First-principles data

- Hf2O6Ti [Immm, No. 71]: PBE unit cell volume 185.4 Å³, number of formula units Z 2, volume per atom 10.30 Å³
- AgTe2Y [P-421m, No. 113]: LDA unit-cell volume 220.1 Å³, number of formula units Z 2, volume per atom 27.52 Å³
- MgTaN2 [I41/amd]: PET-OMat-S (machine-learned potential) conventional cell volume (16 atoms) 165.5 Å³, volume per atom 10.34 Å³
- BaCu2S2 [I41/amd, No. 141]: LDA unit cell volume 464.4 Å³, number of atoms in the cell 20
- ilmenite-type cobalt titanate: PBE+U unit cell volume (hexagonal axes, 30 atoms) 318.6 Å³
- ClScTe3Zn2 [P-6m2, No. 187]: PET-MAD-S 1.6 (machine-learned potential) conventional cell volume 169.4 Å³, number of formula units Z 1
- HfN2Ru2Ti [Pm, No. 6]: PBEsol unit cell volume 72.72 Å³, number of formula units Z 1, volume per atom 12.12 Å³
- BCd2 [P-3m1, No. 164]: r2SCAN+SOC volume of the conventional unit cell (Z = 2) 97.11 Å³, volume per atom 16.18 Å³
- zincblende cadmium sulfide [F-43m, No. 216]: PBEsol volume of the unit cell (Z = 4) 198.4 Å³
- ClIO4Ta2 [Amm2, No. 38]: r2SCAN+rVV10 unit cell volume 278.2 Å³, number of formula units Z 2
- VCo4Ga3 [P4/mmm]: PBEsol volume of the unit cell (Z = 1) 92.20 Å³
- Ag3SSe3V [R3m, No. 160]: optB88-vdW volume of the unit cell (hexagonal axes) 688.8 Å³, number of atoms in the cell 24
- Li5Se5Ta [C2/m, No. 12]: MACE-MPA-0 (machine-learned potential) cell volume 469.4 Å³, number of formula units Z 2
- CsAuF2 [R-3m]: PET-MAD-S 1.6 (machine-learned potential) cell volume V (hexagonal axes) 234.5 Å³, number of atoms in the cell 12, volume per atom 19.54 Å³
- LaZn2 [P63/mmc, No. 194]: r2SCAN volume of the unit cell 250.0 Å³, number of atoms in the cell 12
- AlMo3 [Fm-3m, No. 225]: SCAN volume of the conventional unit cell (Z = 4) 243.8 Å³, volume per atom 15.24 Å³
- IrPtCuAl3 [Pmm2]: PBEsol volume of the conventional unit cell (Z = 1) 97.47 Å³
- Al4InN5 [Imm2, No. 44]: PBEsol unit-cell volume 226.7 Å³, number of formula units Z 2
- Cu12Ni3Pt [Im-3m, No. 229]: EAM (force field) cell volume 369.8 Å³, number of formula units Z 2
- TbNi4B [P6/mmm]: r2SCAN conventional cell volume (Z = 2) 145.7 Å³, volume per atom 12.14 Å³
- HfAuZn4 [F-43m]: r2SCAN cell volume V (24 atoms) 375.6 Å³
- Ge2O6Rb5 [C2/c, No. 15]: r2SCAN conventional cell volume (Z = 4) 1187 Å³
- AgCu2Ni [Pmm2, No. 25]: r2SCAN+rVV10 unit cell volume 50.09 Å³, number of atoms in the cell 4
- CrNbO4 [Cmcm]: r2SCAN+U unit cell volume 259.9 Å³, number of atoms in the cell 24, volume per atom 10.83 Å³